First-principles data

r2SCAN meta-GGA run on orthorhombic Ca3In2Ge3 [#63] finished: energy above hull = 92 meV/atom, cohesive energy = 3.37 eV/atom, states at Fermi level = 0.27 per eV per atom, unenhanced Sommerfeld coefficient = 5.04 mJ/(mol K²), density = 4.76 g/cm³
r2SCAN meta-GGA run on monoclinic MgAg2Au8 [#12] finished: energy above hull = 2 meV/atom, cohesive energy = 3.35 eV/atom, states at Fermi level = 0.25 per eV per atom, unenhanced Sommerfeld coefficient = 6.5 mJ/(mol K²), density = 15.76 g/cm³, formation energy with spin-orbit coupling = -0.187 eV/atom
r2SCAN meta-GGA run on orthorhombic AuGeS [#38] finished: energy above hull = 92 meV/atom, cohesive energy = 3.53 eV/atom, states at Fermi level = 0.36 per eV per atom, unenhanced Sommerfeld coefficient = 2.55 mJ/(mol K²), density = 7.66 g/cm³, formation energy with spin-orbit coupling = -0.103 eV/atom
r2SCAN meta-GGA run on tetragonal Sr2Pd3ZnGe4 [#115] finished: energy above hull = 33 meV/atom, cohesive energy = 3.92 eV/atom, states at Fermi level = 0.44 per eV per atom, unenhanced Sommerfeld coefficient = 10.4 mJ/(mol K²), density = 7.12 g/cm³
r2SCAN+U run on cubic Sr2FeHfO6 [#225] finished: energy above hull = 54 meV/atom, states at Fermi level = 0.13 per eV per atom, unenhanced Sommerfeld coefficient = 3.0 mJ/(mol K²), density = 6.65 g/cm³, formation energy with spin-orbit coupling = -2.934 eV/atom
r2SCAN meta-GGA run on monoclinic Cu2O [#11] finished: energy above hull = 162 meV/atom, cohesive energy = 3.89 eV/atom, states at Fermi level = 0.014 per eV per atom, unenhanced Sommerfeld coefficient = 0.09 mJ/(mol K²), density = 6.35 g/cm³; vs expt.: Cu2O (Pn-3m): cohesive energy 3.77 eV per atom (heats of formation); Cu2O (cubic, Pn-3m): density 6 g/cm³ (298 K)
r2SCAN meta-GGA run on monoclinic Sr3Cu2Ag4 [#12] finished: energy above hull = 46 meV/atom, cohesive energy = 2.92 eV/atom, states at Fermi level = 0.35 per eV per atom, unenhanced Sommerfeld coefficient = 7.47 mJ/(mol K²), density = 6.02 g/cm³
r2SCAN meta-GGA run on trigonal LaRhSe [#156] finished: energy above hull = 110 meV/atom, cohesive energy = 5.41 eV/atom, states at Fermi level = 0.10 per eV per atom, unenhanced Sommerfeld coefficient = 0.72 mJ/(mol K²), density = 8.24 g/cm³
r2SCAN meta-GGA run on tetragonal SrIr2Sn2 [#139] finished: energy above hull = 62 meV/atom, cohesive energy = 4.97 eV/atom, states at Fermi level = 0.64 per eV per atom, unenhanced Sommerfeld coefficient = 7.55 mJ/(mol K²), density = 10.55 g/cm³, formation energy with spin-orbit coupling = -0.454 eV/atom
r2SCAN meta-GGA run on RhPt2Bi4 [C2/m] finished: energy above hull = 0.0 meV/atom, cohesive energy = 3.96 eV/atom, states at Fermi level = 0.44 per eV per atom, unenhanced Sommerfeld coefficient = 7.21 mJ/(mol K²), density = 13.01 g/cm³, formation energy with spin-orbit coupling = -0.164 eV/atom
r2SCAN meta-GGA run on tetragonal Mg4GaSn2 [#139] finished: energy above hull = 153 meV/atom, cohesive energy = 2.39 eV/atom, states at Fermi level = 0.25 per eV per atom, unenhanced Sommerfeld coefficient = 4.06 mJ/(mol K²), density = 4.08 g/cm³, formation energy with spin-orbit coupling = -0.075 eV/atom
r2SCAN meta-GGA run on tetragonal MnFeZn6 [#123] finished: energy above hull = 4 meV/atom, cohesive energy = 2.15 eV/atom, states at Fermi level = 0.35 per eV per atom, unenhanced Sommerfeld coefficient = 6.64 mJ/(mol K²), density = 7.77 g/cm³